DFT results

We ran r²SCAN with spin–orbit coupling on holes in Ba$_2$Ag$_2$SbP (P$\bar{6}$m2) (remark: The undoped crystal's own electrons and holes change the coefficient by 10 μV/K or more up to 10¹⁸ per cm³ at 300 K, up to 10¹⁹ at 600 K and up to 10²⁰ at 900 K, and the second set's often at heavier doping and lower temperature too. Those values hang on the gap, and on giving electrons and holes the same relaxation time. r2SCAN usually makes a gap too narrow. HSE06 gives these bands a gap of 0.38 eV) and found that its max. power factor/τ (T = 300 K) is 3.1 ×10¹⁰ W/(m K² s), its max. power factor/τ (T = 600 K) is 11 ×10¹⁰ W/(m K² s) and its max. power factor/τ (T = 900 K) is 20 ×10¹⁰ W/(m K² s). We ran r²SCAN with spin–orbit coupling on holes in PtBe$_5$ (F$\bar{4}$3m) (remark: The undoped crystal's own electrons and holes change the coefficient by 10 μV/K or more up to 10¹⁹ per cm³ at 300 K, up to 10²⁰ at 600 K and up to 10²⁰ at 900 K, and the second set's often at heavier doping and lower temperature too. Those values hang on the gap, and on giving electrons and holes the same relaxation time. HSE06 gives these bands a gap of 0.31 eV) and found that its max. power factor/τ (T = 300 K) is 23 ×10¹⁰ W/(m K² s), its max. power factor/τ (T = 600 K) is 58 ×10¹⁰ W/(m K² s) and its max. power factor/τ (T = 900 K) is 83 ×10¹⁰ W/(m K² s). When free carriers (electrons) in AgIn$_5$Te$_8$ (P$\bar{4}$2m) is calculated with HSE06 with spin–orbit coupling, the max. power factor/τ (T = 300 K) is 6.6 ×10¹⁰ W/(m K² s), the max. power factor/τ (T = 600 K) is 23 ×10¹⁰ W/(m K² s) and the max. power factor/τ (T = 900 K) is 42 ×10¹⁰ W/(m K² s). When holes in CaSnV$_2$O$_8$ (C2/m) is calculated with HSE06 with spin–orbit coupling, the max. power factor/τ (T = 300 K) is 8.4 ×10¹⁰ W/(m K² s), the max. power factor/τ (T = 600 K) is 23 ×10¹⁰ W/(m K² s) and the max. power factor/τ (T = 900 K) is 33 ×10¹⁰ W/(m K² s). When free carriers (electrons) in Ba$_5$OSe$_4$ (I4) is calculated with HSE06 with spin–orbit coupling, the max. power factor/τ (T = 300 K) is 10 ×10¹⁰ W/(m K² s), the max. power factor/τ (T = 600 K) is 24 ×10¹⁰ W/(m K² s) and the max. power factor/τ (T = 900 K) is 38 ×10¹⁰ W/(m K² s). We ran r²SCAN with spin–orbit coupling on holes in CIPSe (P$\bar{3}$1c) (remark: The undoped crystal's own electrons and holes change the coefficient by 10 μV/K or more up to 10¹⁹ per cm³ at 600 K and up to 10²⁰ at 900 K, and the second set's often at heavier doping and lower temperature too. Those values, of which some even have their sign reversed, hang on the gap, and on giving electrons and holes the same relaxation time. r2SCAN usually makes a gap too narrow) and found that its max. power factor/τ (T = 300 K) is 13 ×10¹⁰ W/(m K² s) and its max. power factor/τ (T = 900 K) is 16 ×10¹⁰ W/(m K² s). We ran r²SCAN with spin–orbit coupling on free carriers (electrons) in antimony selenide (Fdd2) (remark: The undoped crystal's own electrons and holes change the coefficient by 10 μV/K or more up to 10¹⁹ per cm³ at 600 K and up to 10²⁰ at 900 K, and the second set's often at heavier doping and lower temperature too. Those values hang on the gap, and on giving electrons and holes the same relaxation time. r2SCAN usually makes a gap too narrow. HSE06 gives these bands a gap of 0.39 eV) and found that its highest power factor normalised by the relaxation time at 300 K with a Seebeck coefficient of magnitude no less than 100 microvolts per K is 4.4 ×10¹⁰ W/(m K² s) and its highest power factor normalised by the relaxation time at 600 K with a Seebeck coefficient of magnitude no less than 100 microvolts per K is 34 ×10¹⁰ W/(m K² s). When holes in Be$_2$TeSe (P$\bar{4}$m2) is calculated with r²SCAN with spin–orbit coupling, the max. power factor/τ (T = 300 K) is 5.6 ×10¹⁰ W/(m K² s), the max. power factor/τ (T = 600 K) is 20 ×10¹⁰ W/(m K² s) and the max. power factor/τ (T = 900 K) is 44 ×10¹⁰ W/(m K² s). We ran r²SCAN with spin–orbit coupling on free carriers (electrons) in samarium arsenate (I4$_1$/amd) and found that its highest power factor normalised by the relaxation time at 600 K with a Seebeck coefficient of magnitude no less than 100 microvolts per K is 7.7 ×10¹⁰ W/(m K² s) and its highest power factor normalised by the relaxation time at 900 K with a Seebeck coefficient of magnitude no less than 100 microvolts per K is 15 ×10¹⁰ W/(m K² s). We ran r²SCAN with spin–orbit coupling on electrons in YZnPO (R-3m) and found that its max. power factor/τ (T = 300 K) is 20 ×10¹⁰ W/(m K² s), its max. power factor/τ (T = 600 K) is 51 ×10¹⁰ W/(m K² s) and its max. power factor/τ (T = 900 K) is 73 ×10¹⁰ W/(m K² s). We ran r²SCAN with spin–orbit coupling on holes in Al$_2$SnS$_4$ (Cccm) and found that its max. power factor/τ (T = 300 K) is 9.3 ×10¹⁰ W/(m K² s), its max. power factor/τ (T = 600 K) is 21 ×10¹⁰ W/(m K² s) and its max. power factor/τ (T = 900 K) is 30 ×10¹⁰ W/(m K² s). We ran HSE06 with spin–orbit coupling on holes in HfZr3O8 (I-42m) and found that its max. power factor/τ (T = 300 K) is 51 ×10¹⁰ W/(m K² s), its max. power factor/τ (T = 600 K) is 87 ×10¹⁰ W/(m K² s) and its max. power factor/τ (T = 900 K) is 100 ×10¹⁰ W/(m K² s). We ran HSE06 with spin–orbit coupling on holes in scheelite-type strontium molybdate and found that its max. power factor/τ (T = 300 K) is 18 ×10¹⁰ W/(m K² s), its max. power factor/τ (T = 600 K) is 27 ×10¹⁰ W/(m K² s) and its max. power factor/τ (T = 900 K) is 28 ×10¹⁰ W/(m K² s). When free carriers (electrons) in Sr$_2$PN$_3$ (Cmce) is calculated with r²SCAN with spin–orbit coupling, the max. power factor/τ (T = 300 K) is 7.6 ×10¹⁰ W/(m K² s), the max. power factor/τ (T = 600 K) is 23 ×10¹⁰ W/(m K² s) and the max. power factor/τ (T = 900 K) is 39 ×10¹⁰ W/(m K² s). When holes in BaCa$_2$P$_2$ (P$\bar{3}$m1) is calculated with HSE06 with spin–orbit coupling, the max. power factor/τ (T = 300 K) is 25 ×10¹⁰ W/(m K² s), the max. power factor/τ (T = 600 K) is 36 ×10¹⁰ W/(m K² s) and the max. power factor/τ (T = 900 K) is 38 ×10¹⁰ W/(m K² s). We ran r²SCAN with spin–orbit coupling on free carriers (electrons) in Y$_2$MgPtO$_6$ (P2$_1$/c) and found that its max. power factor/τ (T = 300 K) is 13 ×10¹⁰ W/(m K² s), its max. power factor/τ (T = 600 K) is 23 ×10¹⁰ W/(m K² s) and its max. power factor/τ (T = 900 K) is 24 ×10¹⁰ W/(m K² s).